formula & space group & theory & volume of the conventional unit cell [Å³] & number of atoms in the cell \\
\hline
Cu2ZnSiSe2S2 & C2 & HSE06 hybrid DFT & 317.0 & 16 \\